{"formula": "YAl", "sg": "Cmcm", "xc": "DFT-r2SCAN", "S_vib(50 K) [J/(mol K)]": 6.0, "S_vib(100 K) [J/(mol K)]": 21.4, "S_vib(200 K) [J/(mol K)]": 47.2, "S_vib(298 K) [J/(mol K)]": 65.2, "S_vib(600 K) [J/(mol K)]": 98.8, "S_vib(1000 K) [J/(mol K)]": 124.0}
{"formula": "FrCmCl₄", "sg": "P1̄", "xc": "r2SCAN+rVV10", "S_vib(50 K) [k_B per atom]": 1.06, "S_vib(100 K) [k_B per atom]": 2.31, "S_vib(200 K) [k_B per atom]": 4.07, "S_vib(298 K) [k_B per atom]": 5.20, "S_vib(600 K) [k_B per atom]": 7.24, "S_vib(1000 K) [k_B per atom]": 8.77}